Computed values

At the G₀W₀@r2SCAN level, LiSrAs in Pnma, No. 62 shows a complexity factor of the holes by G0W0 of 0.9, a hole mass by G0W0, in the lightest direction of 0.34 mₑ, a hole mass by G0W0, in the heaviest direction of 0.79 mₑ, an assured complexity factor of the holes by G0W0 of 0.9 and an assured density-of-states mass of the holes by G0W0 of 0.47 mₑ.